Computed values

[HSE06] Co-Ga-Al compound Co6GaAl5 (Cmmm), -0.5% (001) biaxial strain: calculated band-gap energy = 0.00 eV
[HSE06] rubidium potassium zinc arsenide RbKZn2As2 (P-3m1): calculated band-gap energy = 1.16 eV
[HISS] Sc3Pd2Cu (P-3m1), on the lattice of Sc3Au2Cu: calculated band-gap energy = 0.00 eV
[r2SCAN] Ti2PSb (P6_3/mmc): calculated band-gap energy = 0.00 eV